DFT results

According to DFT (r2SCAN), Sr₂PdCu₄Si₃ (P4̄m2, tetragonal) has a plasma frequency of 4.70 eV, a rms Fermi velocity of 6.04 ×10⁵ m/s, a resistivity times mean free path of 14.0 ×10⁻¹⁶ Ω m², a lowest plasma frequency of 2.67 eV, a highest plasma frequency of 5.44 eV and a resistivity times mean free path along best axis of 10.6 ×10⁻¹⁶ Ω m². At the DFT (r2SCAN) level, MgZrIr₂ (P4/mmm, tetragonal) shows a colour CIELAB (L*) of 80, a colour CIELAB (a*) of -1, a colour CIELAB (b*) of 9 and a colour CIELAB (C*) of 9.